DFT results

compound; space group; system; theory; remark; index of refraction; birefringence
natisite-type TiLi2GeO5; -; on the r2SCAN structure; DFT (PBEsol); on the structure from r²SCAN, of the electrons alone, at long wavelengths; 1.94; 0.0913
Sr3CaO4; Pm-3m; -; PBE0, of the electrons alone, at long wavelengths; -; 1.832; 0.000
BeCu2O3; Pmmn; -; HSE06, on the structure from r²SCAN+U+rVV10, of the electrons alone, at long wavelengths; -; 2.301; 0.144